| formula | functional | remark | log10 of the doping limit per cubic centimeter |
|---|---|---|---|
| Al-doped 4H-SiC (10^20.1 cm⁻³) grown at 1400 °C with an anion share of 1 | VASP (PBEsol) | in holes, at the solubility limit | 19.18 |
| GaAs, doped with 10^18.1 cm⁻³ Mg, grown at 1000 °C with anion share 0 and 10^−2 bar of hydrogen, annealed at 500 °C | VASP (PBEsol) | in holes, at the solubility limit | 19.75 |
| BP grown at 1100 °C (anion share 0.35) with Be at a doping level of 10^19 cm⁻³ | HSE (25% exact exchange, 33% in cubic BN) defect energies in mass action | in holes, at the solubility limit | 18.72 |